First-principles data

[r2SCAN] Cr2La2C3 (space group C2/m): average Bader charge of La = 1.44 e, average Bader charge of Cr = 1.03 e, average Bader charge of C = -1.65 e
[r²SCAN+rVV10] HgGeSe (space group C2/m): Fermi-level density of states g(EF) in the presence of SOC = 0.11 per eV per atom
[SG4] YLi2RbCl6 (space group R-3), P = 2 GPa: lowest zone-center optical phonon frequency (negative if imaginary) = 52.53 1/cm, mean electronic dielectric constant ε∞ = 2.701, polarization-averaged long-wavelength refractive index = 1.643, birefringence Δn (ne − no) = -0.101
[r2SCAN] Y6GeSi2S3 (space group C2/m): electron occupation of the 4d subshell per yttrium atom = 2.0, mean energy of the filled yttrium 4d states measured from the Fermi level = -2.70 eV, electron occupation of the 4s subshell per germanium atom = 1.3, mean energy of the filled germanium 4s states measured from the Fermi level = -7.91 eV, electron occupation of the 4p subshell per germanium atom = 3.2, mean energy of the filled germanium 4p states measured from the Fermi level = -1.42 eV
[r²SCAN+rVV10] PuI3 (space group Cmcm): average Bader volume per Pu atom = 22.2 Å^3, average Bader volume per I atom = 42.5 Å^3
[r²SCAN with HSE06 band edges] gahnite (Al2ZnO4), H interstitial, optimal growth conditions for forming the defect: defect formation energy at the valence band maximum (q = +1) = -1.00 eV, defect formation energy at the valence band maximum (q = 0) = 3.72 eV, defect formation energy at the valence band maximum (q = -1) = 8.00 eV
[r²SCAN+U and HSE06] MnK2Cl6 (space group Fm-3m): highest infrared-active longitudinal optical mode frequency = 373 1/cm
[r2SCAN] Ta2Zn4O9 (space group P-3c1): shortest Ta–O bond length = 1.89 Å, shortest Zn–O bond length = 1.99 Å